We ran r2SCAN+rVV10 on monoclinic CaSb3 in C2/m, monoclinic and found that its principal EFG component V_zz at the Ca site is 1.59 ×10²¹ V/m², its Ca-site field-gradient asymmetry parameter is 0.56, its Ca quadrupolar coupling constant C_Q (absolute value) is 1.56 MHz and its maximum calcium nuclear quadrupole resonance (NQR) frequency is 0.324 MHz.
When ScMnRhSi2 in I-4m2 is calculated with r2SCAN, the principal EFG component V_zz at the Sc site is -0.68 ×10²¹ V/m², the Sc-site field-gradient asymmetry parameter is 0.51, the Sc quadrupolar coupling constant C_Q (absolute value) is 3.59 MHz, the maximum scandium nuclear quadrupole resonance (NQR) frequency is 0.749 MHz, the principal EFG component V_zz at the Mn site is 1.64 ×10²¹ V/m² and the Mn-site field-gradient asymmetry parameter is 0.67.
We ran r2SCAN+rVV10 on monoclinic C6H8Cl2N4O8 in P21/c, monoclinic and found that its principal EFG component V_zz at the Cl site is 0.32 ×10²¹ V/m², its Cl-site field-gradient asymmetry parameter is 0.59, its Cl quadrupolar coupling constant C_Q (absolute value) is 0.623 MHz and its maximum chlorine nuclear quadrupole resonance (NQR) frequency is 0.329 MHz.
When trigonal DyCdInCl6 in P-31c, trigonal is calculated with r2SCAN+rVV10, the principal EFG component V_zz at the Cl site is -5.51 ×10²¹ V/m², the Cl-site field-gradient asymmetry parameter is 0.65, the Cl quadrupolar coupling constant C_Q (absolute value) is 10.9 MHz and the maximum chlorine nuclear quadrupole resonance (NQR) frequency is 5.82 MHz.
We ran r2SCAN+rVV10 on triclinic Rb2KPaI8 in P-1, triclinic and found that its principal EFG component V_zz at the Rb site is 3.34 ×10²¹ V/m², its Rb-site field-gradient asymmetry parameter is 0.58, its Rb quadrupolar coupling constant C_Q (absolute value) is 10.8 MHz, its maximum rubidium nuclear quadrupole resonance (NQR) frequency is 5.69 MHz, its principal EFG component V_zz at the K site is -3.35 ×10²¹ V/m² and its K-site field-gradient asymmetry parameter is 0.30.
When monoclinic Mn3FeAs4 in P2/m, monoclinic is calculated with r2SCAN, the principal EFG component V_zz at the Fe site is -6.05 ×10²¹ V/m² and the Fe-site field-gradient asymmetry parameter is 0.83.
We ran r2SCAN on monoclinic Ta2NbMo2 in C2/m, monoclinic and found that its principal EFG component V_zz at the Nb site is -0.97 ×10²¹ V/m², its Nb-site field-gradient asymmetry parameter is 0.35, its Nb quadrupolar coupling constant C_Q (absolute value) is 7.51 MHz and its maximum niobium nuclear quadrupole resonance (NQR) frequency is 1.24 MHz.
When monoclinic RbK5Cl6 in C2/m, monoclinic is calculated with r2SCAN+rVV10, the principal EFG component V_zz at the Rb site is 0.187 ×10²¹ V/m², the Rb-site field-gradient asymmetry parameter is 0.45, the Rb quadrupolar coupling constant C_Q (absolute value) is 0.603 MHz and the maximum rubidium nuclear quadrupole resonance (NQR) frequency is 0.311 MHz.
When orthorhombic Pd8Zn2In in Immm, orthorhombic is calculated with r2SCAN, the principal EFG component V_zz at the Zn site is -1.35 ×10²¹ V/m², the Zn-site field-gradient asymmetry parameter is 0.48, the Zn quadrupolar coupling constant C_Q (absolute value) is 3.99 MHz, the maximum zinc nuclear quadrupole resonance (NQR) frequency is 1.15 MHz, the principal EFG component V_zz at the In site is -2.19 ×10²¹ V/m² and the In-site field-gradient asymmetry parameter is 0.42.
When monoclinic Ga2Sn3Br8 in C2/m, monoclinic is calculated with r2SCAN+rVV10, the principal EFG component V_zz at the Ga site is -1.45 ×10²¹ V/m², the Ga-site field-gradient asymmetry parameter is 0.18, the Ga quadrupolar coupling constant C_Q (absolute value) is 6.01 MHz and the maximum gallium nuclear quadrupole resonance (NQR) frequency is 3.02 MHz.
When tetragonal ScPd5Si in P4/mmm, tetragonal is calculated with r2SCAN, the principal EFG component V_zz at the Sc site is -0.89 ×10²¹ V/m², the Sc-site field-gradient asymmetry parameter is 0.00, the Sc quadrupolar coupling constant C_Q (absolute value) is 4.76 MHz, the maximum scandium nuclear quadrupole resonance (NQR) frequency is 1.02 MHz, the principal EFG component V_zz at the Si site is 0.14 ×10²¹ V/m² and the Si-site field-gradient asymmetry parameter is 0.00.
We ran r2SCAN on hexagonal MgRhZn6 in P6/mmm, hexagonal and found that its principal EFG component V_zz at the Mg site is -1.84 ×10²¹ V/m², its Mg-site field-gradient asymmetry parameter is 0.00, its Mg quadrupolar coupling constant C_Q (absolute value) is 8.84 MHz, its maximum magnesium nuclear quadrupole resonance (NQR) frequency is 2.65 MHz, its principal EFG component V_zz at the Rh site is 2.14 ×10²¹ V/m² and its Rh-site field-gradient asymmetry parameter is 0.00.